Computed values

1. Y6MgNi2 (Immm): DFT (r2SCAN) Y 4d PDOS per atom integrated over occupied states 2.2, DOS-weighted average of E − E_F over occupied Y 4d states -1.30 eV, Ni 3d PDOS per atom integrated over occupied states 8.9, DOS-weighted average of E − E_F over occupied Ni 3d states -2.02 eV